Calculated properties

crystal; space group; method; remark; result
MnSn3Se4; R3; r²SCAN; -; net magnetic moment 0.00 μB per formula unit
Sn7RhZn8Cu8Ag8Se32; C2, no. 5; r²SCAN+rVV10; -; total magnetic moment 0.00 μB per formula unit
FeRh2S4; P-1; r²SCAN; -; total spin moment 0.00 μB per formula unit
Ni3Cd intermetallic; I4/mmm, no. 139; PBEsol; another spin order may be lower; total spin moment 0.89 μB per formula unit
Fe2CoRh intermetallic; P4/mmm, no. 123; r²SCAN; -; total spin moment 9.21 μB per formula unit
tetragonal InLiO2; -; HSE06; -; net magnetic moment 0.00 μB per formula unit
Ba2Mn2O5; Ama2; r²SCAN+U; -; magnetic moment per formula unit 0.00 μB
barium palladium chloride BaPdCl6; C2/c, no. 15; r²SCAN+rVV10; -; magnetic moment per formula unit 0.00 μB
K2NiF4-type SnBa2O4; -; HSE06; -; magnetic moment 0.00 μB/formula unit
sodium lithium vanadium oxide NaLi2VO4; Pmn2_1, no. 31; PBE; -; magnetic moment per formula unit 0.00 μB
magnesium titanium oxide MgTi2O4; Fd-3m, no. 227; LDA (VWN); doubtful; magnetic moment per formula unit 0.00 μB
MnNi intermetallic; Cmmm, no. 65; PBEsol; "doubtful; another spin order may be lower"; net moment 1.48 μB/formula unit
Y2Fe2Ni15; R-3m; PBE; -; magnetic moment 11.94 μB per formula unit
rubidium magnesium chloride Rb4MgCl6; R-3c, no. 167; r²SCAN+rVV10; -; total spin moment per formula unit 0.00 μB
Co2NiPt2 intermetallic; R3m, no. 160; MN15-L; another spin order may be lower; net magnetic moment 6.02 μB per formula unit
AgGaSnSe4; I-4; r²SCAN+rVV10; -; total magnetic moment 0.00 μB per formula unit
MoCrSi3C5; R3m, no. 160; HSE06; another spin order may be lower; total moment μ_tot 2.09 μB per formula unit
GdNiIn; P-62m; r²SCAN; -; total spin moment 7.47 μB per formula unit
rubidium lutetium indium oxide Rb3Lu2InO6; C2/m, no. 12; HSE06; -; magnetic moment 0.00 μB/formula unit
Mg2Ga2Se2S3; P-3m1; r²SCAN+rVV10; -; magnetic moment 0.00 μB per formula unit
YCr2SiP; I4mm; PBEsol; not the ground state; magnetic moment 1.83 μB/formula unit
Ti6RhAu intermetallic; Pm-3, no. 200; r²SCAN; -; total magnetic moment 1.01 μB/formula unit
δ′-Ti2N; I4_1/amd, no. 141; r²SCAN; -; total magnetic moment 0.00 μB per formula unit
CaPtMnSi2; I-4m2; HSE06; another spin order may be lower; magnetic moment 3.78 μB per formula unit